DFT results

NbW2MoS8 (space group Cm, monoclinic)
functional: r²SCAN+D3(BJ)
formation energy: -1.07 eV per atom